MACE-MPA-0 (machine-learned potential) predicts that orthorhombic Na₃Ba₂CaP₂Sb [Amm2, orthorhombic] has a cell volume V (Z = 2) of 515.1 Å³.
PBEsol+D3(BJ) predicts that monoclinic Cu₂SiS₃ [Cc, monoclinic] has a volume of the unit cell of 404.1 Å³, a number of formula units Z of 4 and a volume per atom of 16.84 Å³.